According to r²SCAN with independent particles and HSE06's gap, at 589 nm, Pb2(BO3)Br (P321) has a refractive-index anisotropy Δn at 589 nm (when below the direct energy gap) of 0.020 and a sub-direct-gap refractive index n(589 nm) of 2.05.

According to r²SCAN with independent particles and HSE06's gap, at 589 nm, Pb$_4$Lu$_2$O$_7$ (P2$_1$) has a refractive-index anisotropy Δn at 589 nm (when below the direct energy gap) of 0.040 and a sub-direct-gap refractive index n(589 nm) of 2.34.